{"compound": "BaSn3Te4", "space_group": "Pm-3m", "method": "DFT-PBEsol", "remark": "doubtful: the cell and its end members may not have kept one structure", "ΔE_mix vs. Fm-3m SnTe and Fm-3m BaTe [meV atom⁻¹]": 88.17}